First-principles data

1. Al5Ni [C2/m]: EAM (force field) unit cell volume (Z = 2) 189.2 Å³, volume per atom 15.76 Å³
2. As2MgO6 [C2/m]: r²SCAN+D3(BJ) unit cell volume 216.9 Å³, number of formula units Z 2, volume per atom 12.05 Å³
3. AcHLiSb [P3m1]: DFT-r2SCAN unit cell volume 85.04 Å³, number of atoms in the cell 4
4. SrCa3S4 [Cmmm]: HSEsol unit cell volume 376.5 Å³, number of formula units Z 2, volume per atom 23.53 Å³
5. Ac3IrPt2Sn3 [P-62m]: DFT-r2SCAN unit cell volume (9 atoms) 228.6 Å³
6. anatase-type ZrO2 [I41/amd]: RPBE unit cell volume (12 atoms) 178.2 Å³
7. C3GaV4 [P6_3/mmc]: DFT-r2SCAN unit cell volume 165.3 Å³, number of formula units Z 2, volume per atom 10.33 Å³
8. GaTaF6 [Fm-3m]: DFT-r2SCAN unit cell volume (Z = 4) 742.7 Å³, volume per atom 23.21 Å³
9. ZrIrB [Pnma]: DFT-r2SCAN unit cell volume 164.9 Å³, number of atoms in the cell 12
10. ordered Bi2Se1.5S1.5 [Pmc2_1]: r²SCAN+rVV10 unit cell volume (20 atoms) 531.8 Å³, volume per atom 26.59 Å³
11. C5Hf5O2 [C2/m]: DFT-PBEsol unit cell volume 283.0 Å³, number of formula units Z 2
12. TaAg [Cmmm]: DFT-PBE unit cell volume 71.27 Å³, number of formula units Z 2